DFT results

| formula | space group | theory | result |
|---|---|---|---|
| Ca5Sr2 | C2/c | DFT (r2SCAN) | conventional cell volume (28 atoms) 1321 Å³ |
| Ta6C2N | P312 | PET-MAD-S 1.6 (machine-learned potential) | conventional cell volume (9 atoms) 122.5 Å³ |
| Y4SiBi2Br | I4/mmm | DFT (r2SCAN) | conventional cell volume (Z = 2) 464.3 Å³; volume per atom 29.02 Å³ |
| Ni3VO5 | P-1 | r²SCAN+U | conventional cell volume (36 atoms) 357.8 Å³ |
| BaSrZrPbO6 | F-43m | DFT (PBE) | conventional cell volume 621.0 Å³; number of atoms in the cell 40 |
| AlZnNi4Zr2 | P-3m1 | PET-OMat-S (machine-learned potential) | conventional cell volume 117.0 Å³; number of formula units Z 1 |
| ScLaSe2 | P4/mmm | r²SCAN+rVV10 | conventional cell volume 99.24 Å³; number of formula units Z 1 |
| ZrInCuSe3 | P2_1/m | hybrid DFT (HSE06) | conventional cell volume 296.7 Å³; number of atoms in the cell 12 |
| V2B3 | Cmcm | SOGGA11 | conventional cell volume 174.8 Å³; number of atoms in the cell 20 |
| Sn3SSeTe | I4mm | DFT (PBEsol) | conventional cell volume 328.1 Å³; number of atoms in the cell 12; volume per atom 27.34 Å³ |
| Zn4Hg2Cd2Se5S3 | Pm | PET-OMAD-S (machine-learned potential) | conventional cell volume 384.1 Å³; number of formula units Z 1 |
| InAlB6N4P4 | Pm | PET-MAD-S 1.6+D3(BJ) (machine-learned potential) | conventional cell volume 212.2 Å³; number of formula units Z 1 |
| SnCoF6 | R-3 | DFT (PBEsol) | conventional cell volume (hexagonal axes) 321.8 Å³; number of atoms in the cell 24 |
| Nb3Pb2CaO9 | P-3m1 | MACE-MPA-0 (machine-learned potential) | conventional cell volume (15 atoms) 205.0 Å³ |
| Tc2MnBa3O9 | R-3m | PBE+U | conventional cell volume (hexagonal axes, 45 atoms) 635.4 Å³ |
| Ni3W | P6_3/mmc | DFT (PBEsol) | conventional cell volume 92.30 Å³; number of formula units Z 2 |
| CuAu | I4_1/amd | DFT (r2SCAN) | conventional cell volume (8 atoms) 117.1 Å³ |
| B32 lithium aluminide | - | WC | conventional cell volume (Z = 8) 256.2 Å³; volume per atom 16.01 Å³ |
| PbHfBa2O6 | P4/mmm | DFT (r2SCAN) | conventional cell volume (10 atoms) 151.2 Å³ |
| antiperovskite Sc3AlC | Pm-3m | DFT (r2SCAN) | conventional cell volume 91.25 Å³; number of atoms in the cell 5 |
| IrCsSe2 | P-3m1 | DFT (r2SCAN) | conventional cell volume (Z = 1) 103.4 Å³ |
| molybdenum diiodide (MoI2) | Cmce | HSE06+D3 | conventional cell volume 2327 Å³; number of atoms in the cell 72; volume per atom 32.32 Å³ |
| HgK2O2 | I4/mmm | DFT (r2SCAN) | conventional cell volume (Z = 2) 213.3 Å³; volume per atom 21.33 Å³ |
| Hg2LiBSe4 | I-4 | optB88-vdW | conventional cell volume (16 atoms) 383.0 Å³ |
| ordered Hg0.6Zn0.4Te | Imm2 | PET-OMat-S (machine-learned potential) | conventional cell volume 675.5 Å³; number of atoms in the cell 20 |
| AuRb2Cl | P4/mmm | BEEF-vdW | conventional cell volume (4 atoms) 145.2 Å³; volume per atom 36.30 Å³ |
| CuNiSr2 | P6_3/mmc | DFT (r2SCAN) | conventional cell volume 239.4 Å³; number of atoms in the cell 8 |
| Nb4KrF22 | P-1 | r²SCAN+rVV10 | conventional cell volume 420.4 Å³; number of atoms in the cell 27 |
| ordered Mg0.5Zn0.5O | C2/c | DFT (PBE) | conventional cell volume (32 atoms) 316.0 Å³ |
| Cu2MgAu | P4/mmm | DFT-LDA | conventional cell volume 54.74 Å³; number of formula units Z 1 |
| RuZn | Pm-3m | DFT (r2SCAN) | conventional cell volume 26.98 Å³; number of formula units Z 1; volume per atom 13.49 Å³ |
| Ba4As3 | I-43d | PBE+D4 | conventional cell volume 1000 Å³; number of atoms in the cell 28 |